Computed values

With DFT-r2SCAN, we obtain for the neutral point defect Vac_{V} (site 1 of 2) in tetragonal V₅RhSi₂ (P-4m2) (32-atom simulation cell) a mean outward shift of the defect site's first shell of neighbours of -0.004 Å and a largest shift of a host atom of 0.100 Å.
With DFT-r2SCAN, we obtain for the neutral point defect V_{Sc} in tetragonal Sr₂Sc₂Bi₂S (I4/mmm) (35-atom simulation cell) a mean outward shift of the defect site's first shell of neighbours of -0.184 Å and a largest shift of a host atom of 0.184 Å.